With r²SCAN+rVV10, we obtain for amorphous In0.18Ag0.14Te0.68 (remark: a learned potential made the glass) a mass density (ρ) of 6.25 g/cm3.